Simulation summary

tetragonal S₅Ta₉ (#129)
functional: DFT (r2SCAN)
magnetic moment per atom: 0.00 μB per atom

monoclinic ordered Lu₂S₂Te₀.₅Se₀.₅ (#12)
functional: DFT (r2SCAN)
hole effective mass mh* harmonically averaged over directions: 0.681 m0

stannite-type Cu₂GeMnTe₄
functional: r²SCAN+rVV10
average on-site harmonic force constant for copper: 73 N/m
average on-site harmonic force constant for manganese: 88 N/m
average on-site harmonic force constant for germanium: 150 N/m
average on-site harmonic force constant for tellurium: 123 N/m

orthorhombic Ca₂CuInRh (#44)
functional: DFT (r2SCAN)
width of the hyperbolic region: 0.00 eV
average imaginary part of the interband relative permittivity (800–2500 nm): 23

monoclinic MgO₆Si₂V (#15), evaluated at temperature T = 600 K
functional: r²SCAN+U
frequency below which phonons contribute 50% of κL: 91 cm-1
frequency below which phonons contribute 90% of κL: 321 cm-1

ZnCdSe (Zn content 62.5%)/AlAs interface (substrate: Hg₀.₃₇₅Mg₀.₆₂₅S(110))
functional: HSE06 with spin–orbit coupling
remark: this method failed a lab check: barrier for electrons
barrier height for electrons going from Zn₀.₆₂₅Cd₀.₃₇₅Se to AlAs: 0.539 eV

orthorhombic CoCsF₆In (#74)
functional: r²SCAN+U shifted to the HSE06 gap
static refractive index n(0): 1.49
electronic dielectric constant: 2.21
refractive index at 589 nm: 1.50
long-wavelength Δn: 0.017
birefringence at 589 nm: 0.018
Abbe number Vd: 62

trigonal Co₄Ga₂Nb₃ (#164)
functional: DFT (r2SCAN)
volume: 13.7 Å³ per atom

tetragonal Fe₄Hf₅Ni (#123)
functional: DFT (r2SCAN)
resistivity–mean free path product along the worst axis: 28.8 ×10⁻¹⁶ Ω m²

rhombohedral Al₂BaO₇Sb₂ (#155), negative charge carriers (e⁻)
functional: r²SCAN with spin–orbit coupling
thermopower S with 1e+18 carriers/cm³ at room temperature: -607 uV/K
thermopower S with 1e+19 carriers/cm³ at room temperature: -409 uV/K
thermopower S with 1e+20 carriers/cm³ at room temperature: -212 uV/K
thermopower S with 1e+21 carriers/cm³ at room temperature: -45 uV/K

tetragonal FePt(100) on top of cubic Sr₃BiN(110)
functional: r²SCAN+rVV10 with HSE06 band edges
remark: this method failed a lab check: a barrier's change between two metals on one substrate
φBn: 0.61 eV

tetragonal Co₂Pt₃ (#139)
functional: DFT (r2SCAN)
total DOS at the Fermi energy calculated with SOC: 0.74 per eV per atom
cohesive energy including spin-orbit coupling: 5.07 eV per atom

Rb6ZnBr8 (R-3)
functional: r²SCAN+rVV10
ΔE(VB1–VB2): 0.00 eV

tetragonal Be₂P₄PbSn (#82)
functional: PBEsol on HSE06 bands with spin–orbit coupling
electron mobility (directional average, 300 K): 354.8 cm2/V·s
electron mobility perpendicular to the c axis at room temperature: 459.8 cm2/V·s
c-axis electron mobility at room temperature: 144.9 cm2/V·s
hole mobility at room temperature averaged over x, y and z: 412.8 cm2/V·s
mobility of holes parallel to the basal plane at room temperature: 448.5 cm2/V·s
hole mobility parallel to c at room temperature: 341.3 cm2/V·s

orthorhombic ordered In₀.₅Al₀.₅N (#26)
functional: DFT (r2SCAN)
heat capacity per unit mass at constant volume and 298 K: 0.406 J/g·K

orthorhombic BC₃Hf₂ (#44)
functional: DFT (r2SCAN)
crystal density: 11.80 g/cm^3
mean nearest-neighbour distance: 1.883 Å
a: 2.796 Å
cell length b: 6.728 Å
c lattice constant: 6.040 Å
average distance between B and its 3 nearest neighbours: 1.596 Å